First-principles data

formula & symmetry & expt. & method & result \\
\hline
(010)-oriented orthorhombic ZnSnF$_{4}$ surface & Pnna & - & r2SCAN & surface energy 0.12 J/m² \\
tetragonal Ni$_{5}$Cu$_{2}$Al & I4/mmm & - & r2SCAN & unscreened plasma energy of free electrons 4.52 eV; plasmonic quality −ε1/ε2 at 633 nm 0.61; sunlight absorbed by an opaque piece 31 %; daylight through a 10 nm film 22 %; width of hyperbolic range 0.00 eV; mean interband ε2 from 800 to 2500 nm 52 \\
wurtzite cobalt(II) oxide & P6$_{3}$mc & CoO (cubic, Fm-3m): formation enthalpy = -237.9 kJ/mol (298.15 K) & r2SCAN & energy of formation -1.11 eV per atom \\
cubic NaAc$_{4}$Co$_{3}$O$_{12}$ & Im-3 & - & r2SCAN+U & reflectance (450 nm) 18 %; reflectance (550 nm) 19 %; reflectance (633 nm) 15 %; reflectance (650 nm) 14 % \\